Ga$_3$Rb in I$\bar{4}$m2, no. 119 by r²SCAN => mean force-constant self-term for Rb 31 N/m, mean force-constant self-term for Ga 95 N/m